Calculated properties

formula  space group  theory  result
Pd4SiGe  P-6m2, #187  GGA-PBEsol  conventional cell volume 85.37 Å³; number of atoms in the cell 6
ZnTe  F-43m  GGA-PBEsol  conventional cell volume 223.5 Å³; number of formula units Z 4
Sb2SSeTe  R3m, #160  r2SCAN+D3(BJ)  conventional cell volume (hexagonal axes, 15 atoms) 415.3 Å³
HfZrMoN3  P-3m1  PET-OMat-S (machine-learned potential)  conventional cell volume 135.5 Å³; number of atoms in the cell 12
Ga3P4H3  R3m, #160  r²SCAN  conventional cell volume (hexagonal axes, Z = 3) 507.9 Å³; volume per atom 16.93 Å³
Cd4HgSe2Te3  R3m, #160  r²SCAN  conventional cell volume (hexagonal axes, 30 atoms) 980.6 Å³; volume per atom 32.69 Å³
CsBrCl4  P-1, #2  r²SCAN  conventional cell volume 400.9 Å³; number of formula units Z 2
TaO(PO4)  Pna21  r²SCAN  conventional cell volume (Z = 4) 405.7 Å³
SrCAs2  R-3m  PET-OMat-S (machine-learned potential)  conventional cell volume (hexagonal axes, Z = 3) 419.9 Å³; volume per atom 34.99 Å³
Nd3BiO6  Ia-3, #206  r²SCAN  conventional cell volume (Z = 8) 1378 Å³
LuNiAl2  Cmcm, #63  SevenNet-l3i5 (machine-learned potential)  conventional cell volume (Z = 4) 273.4 Å³; volume per atom 17.08 Å³
PtNiGeSi  Pmm2  SOGGA  conventional cell volume (Z = 1) 53.90 Å³; volume per atom 13.48 Å³
MoWSb3  Cm, #8  SOGGA11  conventional cell volume 429.0 Å³; number of atoms in the cell 20
SrGeF  R-3m, #166  GGA-PBEsol  conventional cell volume (hexagonal axes, Z = 6) 369.2 Å³
Y3CoB7  Cmcm, #63  GGA-PBE  conventional cell volume 499.0 Å³; number of atoms in the cell 44
AuSb4P5  P21  r2SCAN+rVV10  conventional cell volume (Z = 8) 1902 Å³